Simulation summary

Formula	Space group	Method	Lattice parameter a [Å]	Lattice constant b [Å]	Cell length c [Å]	ρ_calc [g cm⁻³]	avg. NN distance r_NN [Å]
SnMnAgSe₄	#74	DFT (PBEsol)	7.502	7.799	10.95	6.197	2.515